Calculated properties

| Formula | Symmetry | Theory | Result |
|---|---|---|---|
| CaAu4Zn2 | I4/mmm | r²SCAN+rVV10 | signed spin polarisation of the current (majority +, minority −) 0.0 %; root mean square Fermi velocity 8.07 10⁵ m/s; minimum directional plasma frequency 5.55 eV; ρλ figure of merit 15.0 10⁻¹⁶ Ω m²; ρ × λ (best axis) 14.8 10⁻¹⁶ Ω m²; product of bulk resistivity and mean free path along the least favourable axis 15.3 10⁻¹⁶ Ω m² |
| hexagonal InCu2Sb | P-6m2, hexagonal | DFT-PBEsol | minimum optical phonon frequency ω_min at the Γ point (imaginary modes negative) 111.7 cm-1; ab-plane electron-phonon resistivity at room temperature 6.240 μΩ-cm; ρph(300 K) along c 9.845 μΩ-cm; electron-phonon coupling constant λ 0.297; electron mean free path λ (300 K) 16.68 nm |